Within DFT-HSE06, the trigonal SrMgCoF6 (10-10) surface in P-31c, no. 163 (terminated by Co (out of MgCo), with half a layer of F, half a layer of F, Mg (out of MgCo) and Sr2F4 beneath, from the bulk band edges) is found to have a surface EA of 1.38 eV. Within DFT-r2SCAN, the cubic VIrGe (110) surface in F-43m, no. 216 (VIrGe-terminated, with VIrGe beneath, from the bulk band edges) is found to have a surface EA of 4.20 eV. the monoclinic SrSiS3 (100) surface in C2/m, no. 12 (Sr-terminated, with 2 S beneath, from the bulk band edges) was studied in DFT-HSE06, where its surface EA equals 3.00 eV. The (010) face of monoclinic SrV2O6 (strontium metavanadate) in C2/m, no. 12 (7.3 Å slab) was studied in HISS+SOC, where its surface EA equals 3.18 eV. Within DFT-r2SCAN, the cubic Mg4P6N12Se (100) surface in I-43m, no. 217 (terminated by half a layer of P, with 2 Mg beneath, from the bulk band edges) is found to have a surface EA of 0.79 eV. Within DFT-HSE06, the α-Ga4GeO8 (010) surface in C2/m, no. 12 (Ga4GeO8-terminated, with Ga4GeO8 beneath, from the bulk band edges) is found to have a surface EA of 3.86 eV. the ilmenite-type ZnMnO3 (10-14) surface (O-terminated, with 2 O beneath, from the bulk band edges) was studied in DFT-HSE06, where its surface EA equals 4.84 eV. Within DFT-HSE06, the rhombohedral Na2Mg(CO3)2 (0001) surface in R-3, no. 148 (Na-terminated, with CO3 beneath, from the bulk band edges) is found to have a surface EA of -0.49 eV. Within DFT-HSE06, the monoclinic Rb2NaMnO4 (100) surface in P21/m, no. 11 (Na-terminated, with 2 O beneath, from the bulk band edges) is found to have a surface EA of 0.98 eV. Within r2SCAN+rVV10, the orthorhombic Sn2(BF4)F3 (101) surface in Pnma, no. 62 (terminated by 2 F, with B beneath, from the bulk band edges) is found to have a surface EA of 2.55 eV. Within DFT-r2SCAN, the monoclinic AgIn2Te3I (010) surface in Cm, no. 8 (11.1 Å slab) is found to have a surface EA of 4.09 eV. the tetragonal BeZnSn2As4 (110) surface in I-42m, no. 121 (terminated by half a layer of As, with BeZnAs2 beneath, from the bulk band edges) was studied in DFT-r2SCAN, where its surface EA equals 4.67 eV.